Computed values

ZnAlPS [#160] by HSE06+D3 => unit cell volume (hexagonal axes) 234.1 Å³, number of formula units Z 3
Ba7MgMn4Fe4O24 [#8] by r2SCAN meta-GGA => cell volume V 994.4 Å³, number of atoms in the cell 80, volume per atom 12.43 Å³
Sn7Ge [#121] by HISS => unit cell volume 414.9 Å³, number of formula units Z 2, volume per atom 25.93 Å³
Cs2CuAuCl6 [#139] by r²SCAN+rVV10 => unit cell volume (20 atoms) 539.4 Å³
ordered Sc0.5In0.25Ga0.25N [#65] by SevenNet-0 (machine-learned potential) => unit cell volume 184.6 Å³, number of atoms in the cell 16, volume per atom 11.54 Å³
BeZnTe2 [#31] by DFT (PBEsol) => unit cell volume 199.0 Å³, number of atoms in the cell 8, volume per atom 24.88 Å³
Cd3ZnTe2Se2 [#35] by DFT-LDA => unit cell volume 457.3 Å³, number of formula units Z 2
MoRuNi2 [Pmm2] by revTPSS => unit cell volume 49.32 Å³, number of atoms in the cell 4
InGa2PAs2 [#44] by DFT (PBE) => volume of the unit cell (12 atoms) 294.5 Å³, volume per atom 24.54 Å³
PbSnO2 [P4mm] by PBE+D3(BJ) => unit-cell volume 74.61 Å³, number of formula units Z 1
Co4Ni2Cu11 [R-3m] by r2SCAN meta-GGA => unit cell volume (hexagonal axes) 570.2 Å³, number of formula units Z 3
BSb [#136] by DFT (PBEsol) => unit cell volume 151.3 Å³, number of formula units Z 4
CdCu2O3 [#156] by MACE-MPA-0 (machine-learned potential) => cell volume V (Z = 2) 158.6 Å³
Cr2WMoN4 [#156] by SevenNet-l3i5 (machine-learned potential) => unit cell volume 74.81 Å³, number of formula units Z 1
Sr4TlPb3 [#229] by r2SCAN meta-GGA => conventional cell volume 551.8 Å³, number of formula units Z 2
ZrAgAl [#107] by OFR2 => unit cell volume 107.1 Å³, number of atoms in the cell 6
BaPtO3 [#194] by r2SCAN meta-GGA => volume of the conventional unit cell 422.1 Å³, number of formula units Z 6
Ta4W3Ru [C2/m] by r2SCAN meta-GGA => unit cell volume 530.7 Å³, number of atoms in the cell 32
Co3Ir [#25] by SevenNet-0 (machine-learned potential) => conventional cell volume 46.85 Å³, number of formula units Z 1
Ge2ZrNbO6 [Amm2] by SevenNet-l3i5 (machine-learned potential) => unit cell volume 288.0 Å³, number of formula units Z 2
fergusonite LuTaO4 [#15] by r2SCAN meta-GGA => volume of the unit cell 286.0 Å³, number of formula units Z 4
CrFePt2 [#119] by r2SCAN meta-GGA => volume of the conventional unit cell (8 atoms) 113.9 Å³, volume per atom 14.24 Å³
SnGe4Si7 [Cm] by DFT (PBE) => cell volume 541.9 Å³, number of formula units Z 2
ErAu4 [#87] by DFT (PBEsol) => cell volume 184.7 Å³, number of formula units Z 2
TlSe-type TlS by SCAN => conventional cell volume 423.0 Å³, number of formula units Z 8
TiCl3 [#15] by r²SCAN+U+rVV10 => unit-cell volume 355.0 Å³, number of formula units Z 4
CaZn2Ge2 [P4/nmm] by DFT (PBE) => unit cell volume 201.3 Å³, number of atoms in the cell 10
Ca3Pd5Al6 [#59] by r2SCAN meta-GGA => unit cell volume (Z = 2) 515.5 Å³, volume per atom 18.41 Å³
ordered PbSe0.75Te0.25 [#8] by r2SCAN meta-GGA (remark: doubtful: the cells may differ in a second way, such as a distortion that only some of them made, so their differences needn't come from the stated change) => cell volume 499.4 Å³, number of atoms in the cell 16, volume per atom 31.21 Å³
NbIr7 [#225] by DFT (PBEsol) => unit-cell volume 458.8 Å³, number of atoms in the cell 32
KBiTi2O6 [#146] by r2SCAN meta-GGA => unit-cell volume (hexagonal axes, Z = 3) 371.1 Å³
LaC6 [#194] by DFT (PBEsol) => unit cell volume (14 atoms) 152.9 Å³